compound & space group & system & functional & remark & result \\
\hline
MgS–GaAsP (P content 6.25%) heterointerface, (110) orientation, at the in-plane lattice constant of GaAs & - & - & HSE06+SOC & - & band offset VBM(MgS) − VBM(GaAs₀.₉₃₇₅P₀.₀₆₂₅) -2.670 eV; theoretical energy gap of MgS 4.532 eV; theoretical energy gap of GaAs₀.₉₃₇₅P₀.₀₆₂₅ 1.349 eV \\
Ag2CdF4 & Cmmm & - & HSE & - & theoretical band-gap energy 2.4 eV \\
ScZrRh₂ & No. 225 & point defect Hf_Zr, 1 in 8 & r²SCAN & - & ΔE_sub -0.2 eV \\
Rb₆AuBr₂Cl₃ & No. 12 & - & r2SCAN+rVV10 shifted to the HSE06 gap & - & index of refraction at 589 nm approximately perpendicular to the bc-plane 1.72; n(589 nm) at 5° from c 1.72; index of refraction for b-polarized light (589 nm) 1.74 \\
RbNa3Cu2As2 & Pm & - & r2SCAN shifted to the HSE06 gap & - & theoretical absorption onset relative to the band gap 0.37 eV; energy at which direct absorption first reaches 10 per micrometre 1.89 eV; photovoltaic efficiency limit of a 0.5 μm film from direct optical transitions 21.9 % \\
GaNbO₄ (gallium orthoniobate) & No. 82 & - & GGA-PBEsol & - & incompressibility 53 GPa \\
BaPdNiO₄ & No. 74 & point defect Sr_Ba, 1 in 4 & WC & - & net spin magnetic moment per cell 7.988 Bohr magnetons; largest on-site spin moment 1.467 Bohr magnetons \\
Sn₄SSe₃ & No. 166 & -2.4% uniaxial strain along [1-100] & PET-OMAD-S (machine-learned potential) & - & lowest zone-centre optic mode frequency (negative when imaginary) 26.38 1/cm \\
Cu₃Mn₂O₈ & No. 2 & - & HSE & - & largest unsigned sphere-projected magnetic moment among manganese sites 1.58 Bohr magnetons; largest unsigned sphere-projected magnetic moment among copper sites 0.74 Bohr magnetons \\
Sr₂FeNbO₆ (strontium iron niobate) & No. 14 & - & r2SCAN+U & - & niobium electric field gradient (Vzz) 0.72 ×10²¹ V/m²; niobium electric field gradient (EFG) asymmetry parameter 0.50; abs(CQ) for Nb 5.60 MHz; position of the highest-frequency peak in the niobium NQR spectrum 0.915 MHz \\
Zr2Ni2Cu & Immm & (112) surface, no spin & r²SCAN & - & specific surface energy 1.9 J m-2 \\
RaTi(BO₃)₂ & No. 166 & - & r²SCAN & - & formation energy relative to the convex hull 0.0 meV per atom; cohesive energy (E_coh) 6.59 eV atom⁻¹; crystal density 5.27 g cm⁻³; DFT+SOC formation energy -3.027 eV atom⁻¹ \\
GdYBr₆ & No. 5 & - & r2SCAN+rVV10 & - & E_VBM − E_VBM(opposite spin) 0.10 eV; fully spin-polarised energy range at the bottom of the conduction band 0.54 eV \\
RbCaPO₄ & No. 11 & - & HSE & - & theoretical lowest direct bandgap 6.76 eV \\
NaSrAs & P-62m & - & r2SCAN+rVV10 and r2SCAN & - & 11 component of the elastic stiffness tensor in Voigt notation 72.8 GPa; 12 component of the elastic stiffness tensor in Voigt notation 18.3 GPa; 13 component of the elastic stiffness tensor in Voigt notation 20.3 GPa; 33 component of the elastic stiffness tensor in Voigt notation 87.0 GPa; 44 component of the elastic stiffness tensor in Voigt notation 32.8 GPa \\
MgHfN2 & I41/amd & holes & HSE06+SOC & - & absolute Seebeck coefficient S(T = 900 K) at doping level N = 1e+18 cm⁻³ 649 uV/K; absolute Seebeck coefficient S(T = 900 K) at doping level N = 1e+19 cm⁻³ 452 uV/K; absolute Seebeck coefficient S(T = 900 K) at doping level N = 1e+20 cm⁻³ 263 uV/K; absolute Seebeck coefficient S(T = 900 K) at doping level N = 1e+21 cm⁻³ 124 uV/K \\
SrMgCu₂Ga₂ & No. 164 & - & r²SCAN & - & mean atomic volume 20 Å³ per atom \\
YAuOSe & Cmme & - & rev-vdW-DF2 & - & electron effective mass m* 0.80 m_e \\
TaPtCu & Imm2 & - & r²SCAN & - & C_abs/V of a small sphere in water (400–700 nm) 12 μm²/μm³; C_abs/V of a small sphere in water (700–1350 nm) 4.6 μm²/μm³ \\
Pm-3m BaZrO₃ (100)/Im-3 IrP₃ (100) interface & - & - & r2SCAN+rVV10 & - & work of interfacial separation 1.12 J m-2; shortest interatomic distance across the interface 1.60 Å; interfacial dipole energy -3.39 eV \\
IrPtNiAl₃ & No. 99 & - & GGA-PBEsol & without LO-TO splitting & highest optical phonon frequency at Γ 400 1/cm \\
CuGaSiSe₄ & No. 82 & - & r²SCAN & - & square of the largest thickness-shear coupling factor k 0.2 %; max. e31,f (clamped film) 0.12 C/m2; highest figure of merit for piezoelectric energy harvesting 0.16 GPa \\
Fe2Pd2Al & R-3m & on the lattice of Fe2Co2Al & PBEsol+SOC & - & magnetic moment 1.0 μB/atom \\
Zr₂Mo₃Si₄ (010) surface & No. 14 & 6.7 Å film & HSE & doubtful: it includes the strain energy of another functional's geometry & specific surface energy 2.4 J m-2 \\